DFT results

With SevenNet-0 (machine-learned potential), we obtain for TaInSe$_2$ (space group P-6m2) a unit cell volume (4 atoms) of 96.99 Å³.